| Compound | Space group | Theory | Remark | Result |
|---|---|---|---|---|
| NbS2Cl2 | C2/m, No. 12 | revPBE | it relaxed far from the starting structure | conventional cell volume (Z = 4) 655.4 Å³ |
| HfTiAu2 | P4mm, No. 99 | r2SCAN-L | - | cell volume 73.09 Å³; number of formula units Z 1; volume per atom 18.27 Å³ |
| SrTiP2O8 | P-3m1, No. 164 | HSE06 | - | cell volume V (Z = 1) 157.8 Å³ |
| InGaSbAs | P3m1, No. 156 | PBE | - | unit-cell volume 119.3 Å³; number of atoms in the cell 4 |
| BaAsP2 | P-1, No. 2 | HSE06 | - | unit cell volume (8 atoms) 206.2 Å³ |
| Cd2Sn2HgTe5 | Cm, No. 8 | PET-OMAD-S (machine-learned potential) | - | unit cell volume (Z = 2) 566.6 Å³ |
| perovskite KMgF3 | Pm-3m, No. 221 | SevenNet-l3i5 (machine-learned potential) | - | conventional cell volume 66.54 Å³; number of atoms in the cell 5 |
| double perovskite La2ZnIrO6 | - | PET-OMat-S (machine-learned potential) | - | cell volume V (20 atoms) 258.9 Å³ |
| C40 TaSi2 | P6422 | optB88-vdW | - | unit cell volume (9 atoms) 133.9 Å³ |
| Ru2Ni | P-3m1, No. 164 | PBEsol | - | unit-cell volume (Z = 1) 37.73 Å³ |
| Mg2Cr3O8 | P63mc, No. 186 | HSE06 | - | cell volume (26 atoms) 268.1 Å³ |
| Pt2Se3Te | P3m1 | HSE06+D3(BJ) | - | conventional cell volume (6 atoms) 119.7 Å³ |
| Ge2Te3 | C2/c, No. 15 | HSE06 | - | volume of the conventional unit cell 1568 Å³; number of formula units Z 8; volume per atom 39.20 Å³ |
| BaGeF | R-3m, No. 166 | PET-MAD-S 1.6 (machine-learned potential) | - | cell volume (hexagonal axes) 428.5 Å³; number of formula units Z 6 |
| WGa12 | Im-3, No. 204 | r²SCAN | doubtful | cell volume 463.5 Å³; number of formula units Z 2; volume per atom 17.83 Å³ |
| BaSrF4 | P4/nmm, No. 129 | PET-MAD-S 1.6 (machine-learned potential) | - | unit cell volume 215.4 Å³; number of atoms in the cell 12; volume per atom 17.95 Å³ |
| CrReO4 | P-43m, No. 215 | MS2 | - | unit-cell volume 82.76 Å³; number of atoms in the cell 6; volume per atom 13.79 Å³ |
| wurtzite-derived Zn2SbN3 | - | PBEsol | - | cell volume (Z = 4) 309.2 Å³ |
| Al3Rh2 | P-3m1, No. 164 | optB88-vdW | - | volume of the unit cell 77.68 Å³; number of atoms in the cell 5 |
| fluorite-type AuIn2 | - | PBEsol | - | cell volume V 278.9 Å³; number of formula units Z 4; volume per atom 23.24 Å³ |
| BiSbTe4 | C2/m, No. 12 | PET-OMAD-S (machine-learned potential) | - | unit cell volume 377.2 Å³; number of atoms in the cell 12 |
| ZrO2 | P42/nmc, No. 137 | MS-PBEl | - | volume of the conventional unit cell 69.26 Å³; number of formula units Z 2 |
| TiPt7Si8 | Pm, No. 6 | r²SCAN | - | cell volume V (16 atoms) 242.6 Å³ |
| NiCu15 | P-6m2, No. 187 | r²SCAN | - | unit-cell volume 182.1 Å³; number of formula units Z 1; volume per atom 11.38 Å³ |